DFT results

With r2SCAN, we obtain for Sr2Pt3CuSi4 (space group P-4m2) a per-atom electron population of the occupied Pt(5d) states of 9.0, a band center ε_5d − E$_F$ of occupied Pt states of -4.19 eV, a per-atom electron population of the occupied Cu(3d) states of 9.7, a band center ε_3d − E$_F$ of occupied Cu states of -3.40 eV, a per-atom electron population of the occupied Si(3p) states of 3.1 and a band center ε_3p − E$_F$ of occupied Si states of -3.53 eV.

Calculations on C$_7$H$_5$Cl$_2$NO (space group #9) with r2SCAN+rVV10 yield a per-atom electron population of the occupied N(2p) states of 3.7, a normalized first moment of the occupied N 2p projected density of states about the VBM of -5.88 eV, a per-atom electron population of the occupied Cl(3p) states of 5.1 and a normalized first moment of the occupied Cl 3p projected density of states about the VBM of -3.04 eV.

With r2SCAN+rVV10, we obtain for InIr$_2$Te$_3$ (space group #164) a per-atom electron population of the occupied In(5s) states of 1.4, a band center ε_5s − E$_F$ of occupied In states of -4.98 eV, a per-atom electron population of the occupied In(5p) states of 1.7, a per-atom electron population of the occupied Ir(5d) states of 8.2, a band center ε_5d − E$_F$ of occupied Ir states of -2.42 eV and a per-atom electron population of the occupied Te(5s) states of 1.8.

Calculations on Ca3La2UP6 (space group C2/m, No. 12) with r2SCAN+rVV10 yield a per-atom electron population of the occupied La(5d) states of 2.0, a per-atom electron population of the occupied La(4f) states of 0.2, a normalized first moment of the occupied La 4f projected density of states about the VBM of -0.95 eV, a per-atom electron population of the occupied U(6d) states of 3.0, a per-atom electron population of the occupied U(5f) states of 2.7 and a normalized first moment of the occupied U 5f projected density of states about the VBM of -0.71 eV.

Calculations on MnPuCl$_6$ (space group #12) with r2SCAN+U+rVV10 yield a per-atom electron population of the occupied Mn(3d) states of 5.2, a normalized first moment of the occupied Mn 3d projected density of states about the VBM of -2.88 eV, a per-atom electron population of the occupied Pu(6d) states of 2.2, a per-atom electron population of the occupied Pu(5f) states of 4.9, a normalized first moment of the occupied Pu 5f projected density of states about the VBM of -1.36 eV and a per-atom electron population of the occupied Cl(3p) states of 5.4.

With r2SCAN, we obtain for Ba6Sr3Ca2 (space group C2/m) a per-atom electron population of the occupied Ba(5p) states of 6.0 and a band center ε_5p − E$_F$ of occupied Ba states of -14.65 eV.

With r2SCAN, we obtain for YNiCu$_2$Zn (space group #44) a per-atom electron population of the occupied Y(4d) states of 2.3, a band center ε_4d − E$_F$ of occupied Y states of -2.48 eV, a per-atom electron population of the occupied Ni(3d) states of 9.0, a band center ε_3d − E$_F$ of occupied Ni states of -1.79 eV, a per-atom electron population of the occupied Cu(3d) states of 9.8 and a band center ε_3d − E$_F$ of occupied Cu states of -3.24 eV.

With r2SCAN+rVV10, we obtain for Ba$_2$BiSb (space group #38) a per-atom electron population of the occupied Sb(5s) states of 1.8, a band center ε_5s − E$_F$ of occupied Sb states of -8.81 eV, a per-atom electron population of the occupied Sb(5p) states of 4.4 and a band center ε_5p − E$_F$ of occupied Sb states of -1.99 eV.

With r2SCAN, we obtain for Fe6CoGe (space group R-3m) a per-atom electron population of the occupied Fe(3d) states of 6.8, a band center ε_3d − E$_F$ of occupied Fe states of -2.76 eV, a per-atom electron population of the occupied Co(3d) states of 7.7, a band center ε_3d − E$_F$ of occupied Co states of -2.93 eV, a per-atom electron population of the occupied Ge(4s) states of 1.5 and a band center ε_4s − E$_F$ of occupied Ge states of -10.10 eV.

Calculations on ZrTi$_2$ZnC (space group #123) with r2SCAN yield a per-atom electron population of the occupied Zr(4d) states of 3.3, a band center ε_4d − E$_F$ of occupied Zr states of -2.23 eV, a per-atom electron population of the occupied Ti(3d) states of 2.9, a band center ε_3d − E$_F$ of occupied Ti states of -1.88 eV, a per-atom electron population of the occupied Zn(3d) states of 9.9 and a band center ε_3d − E$_F$ of occupied Zn states of -6.88 eV.

With r2SCAN+rVV10, we obtain for Fr2NaAlAs2 (space group Ibam) a per-atom electron population of the occupied Al(3p) states of 1.9, a per-atom electron population of the occupied As(4s) states of 1.6, a normalized first moment of the occupied As 4s projected density of states about the VBM of -9.60 eV, a per-atom electron population of the occupied As(4p) states of 4.4 and a normalized first moment of the occupied As 4p projected density of states about the VBM of -1.36 eV.

Calculations on Ba$_6$SrCa (space group #38) with r2SCAN yield a per-atom electron population of the occupied Ba(5p) states of 6.0 and a band center ε_5p − E$_F$ of occupied Ba states of -14.60 eV.

With r2SCAN, we obtain for Sr$_{10}$TiRu$_4$O$_{20}$ (space group #139) a per-atom electron population of the occupied Ti(3d) states of 2.0, a band center ε_3d − E$_F$ of occupied Ti states of -4.73 eV, a per-atom electron population of the occupied Ru(4d) states of 5.9, a band center ε_4d − E$_F$ of occupied Ru states of -4.04 eV, a per-atom electron population of the occupied O(2p) states of 5.1 and a band center ε_2p − E$_F$ of occupied O states of -3.77 eV.

With r2SCAN+rVV10, we obtain for In2ZrS3 (space group P21/m) a per-atom electron population of the occupied In(5s) states of 1.6, a normalized first moment of the occupied In 5s projected density of states about the VBM of -3.81 eV, a per-atom electron population of the occupied In(5p) states of 1.2, a per-atom electron population of the occupied Zr(4d) states of 2.6, a per-atom electron population of the occupied S(3p) states of 4.6 and a normalized first moment of the occupied S 3p projected density of states about the VBM of -3.64 eV.

With r2SCAN+U, we obtain for MgNbMoO$_6$ (space group #102) a per-atom electron population of the occupied Nb(4d) states of 2.5, a normalized first moment of the occupied Nb 4d projected density of states about the VBM of -4.84 eV, a per-atom electron population of the occupied Mo(4d) states of 3.4, a normalized first moment of the occupied Mo 4d projected density of states about the VBM of -4.49 eV, a per-atom electron population of the occupied O(2p) states of 4.9 and a normalized first moment of the occupied O 2p projected density of states about the VBM of -3.48 eV.

Calculations on Rb3Cd2FeCl9 (space group C2/m) with r2SCAN+U+rVV10 yield a per-atom electron population of the occupied Cl(3p) states of 5.7 and a normalized first moment of the occupied Cl 3p projected density of states about the VBM of -2.18 eV.

Calculations on Li$_7$AmO$_6$ (space group #146) with r2SCAN yield a per-atom electron population of the occupied Am(6d) states of 1.6, a normalized first moment of the occupied Am 6d projected density of states about the VBM of -3.30 eV, a per-atom electron population of the occupied Am(5f) states of 5.8, a normalized first moment of the occupied Am 5f projected density of states about the VBM of -1.19 eV, a per-atom electron population of the occupied O(2p) states of 5.1 and a normalized first moment of the occupied O 2p projected density of states about the VBM of -2.26 eV.

With r2SCAN, we obtain for La$_2$Zn$_3$Ga$_5$ (space group #115) a per-atom electron population of the occupied Ga(4s) states of 1.1, a band center ε_4s − E$_F$ of occupied Ga states of -6.66 eV, a per-atom electron population of the occupied Ga(4p) states of 2.3 and a band center ε_4p − E$_F$ of occupied Ga states of -3.32 eV.

Calculations on PbBi2S4 (space group Pnma) with r2SCAN+rVV10 yield a per-atom electron population of the occupied S(3p) states of 4.7 and a normalized first moment of the occupied S 3p projected density of states about the VBM of -2.23 eV.

Calculations on W$_3$MoSe$_2$S$_6$ (space group #187) with r2SCAN+rVV10 yield a per-atom electron population of the occupied W(5d) states of 4.9, a normalized first moment of the occupied W 5d projected density of states about the VBM of -3.66 eV, a per-atom electron population of the occupied Mo(4d) states of 5.1, a normalized first moment of the occupied Mo 4d projected density of states about the VBM of -3.85 eV, a per-atom electron population of the occupied Se(4p) states of 4.2 and a normalized first moment of the occupied Se 4p projected density of states about the VBM of -3.55 eV.

With r2SCAN+rVV10, we obtain for BaInBi$_3$ (space group #31) a per-atom electron population of the occupied Ba(5p) states of 6.0, a band center ε_5p − E$_F$ of occupied Ba states of -14.46 eV, a per-atom electron population of the occupied In(5s) states of 1.3, a band center ε_5s − E$_F$ of occupied In states of -5.51 eV, a per-atom electron population of the occupied In(5p) states of 2.0 and a per-atom electron population of the occupied Bi(6s) states of 1.8.

With r2SCAN+rVV10, we obtain for KMnP$_2$Se$_7$ (space group #1) a per-atom electron population of the occupied K(3p) states of 6.0, a band center ε_3p − E$_F$ of occupied K states of -14.11 eV, a per-atom electron population of the occupied Mn(3d) states of 5.3, a band center ε_3d − E$_F$ of occupied Mn states of -3.40 eV, a per-atom electron population of the occupied P(3p) states of 3.0 and a per-atom electron population of the occupied Se(4p) states of 4.5.

With r2SCAN, we obtain for RhPdSi (space group #216) a per-atom electron population of the occupied Rh(4d) states of 8.5, a band center ε_4d − E$_F$ of occupied Rh states of -2.59 eV, a per-atom electron population of the occupied Pd(4d) states of 9.2, a band center ε_4d − E$_F$ of occupied Pd states of -3.72 eV, a per-atom electron population of the occupied Si(3p) states of 2.6 and a band center ε_3p − E$_F$ of occupied Si states of -4.38 eV.

Calculations on Sb$_5$O$_7$I (space group #14) with r2SCAN+rVV10 yield a per-atom electron population of the occupied Sb(5s) states of 1.5, a normalized first moment of the occupied Sb 5s projected density of states about the VBM of -6.31 eV, a per-atom electron population of the occupied Sb(5p) states of 1.6, a normalized first moment of the occupied Sb 5p projected density of states about the VBM of -3.73 eV, a per-atom electron population of the occupied O(2p) states of 5.0 and a normalized first moment of the occupied O 2p projected density of states about the VBM of -3.46 eV.